First-principles data

Formula; Symmetry; Case; Theory; V/N [Å3/atom]
HgGaBr4; P-1; -; r²SCAN+D3(BJ); 31.2
In2AlAs3; I4/mmm; -; DFT (LDA); 20.8
CoNiCu4Al4; Cm; -0.5% uniaxial strain along [001]; DFT (r2SCAN); 12.9
ZrSe2S; P21/m; -; r²SCAN+rVV10; 22.8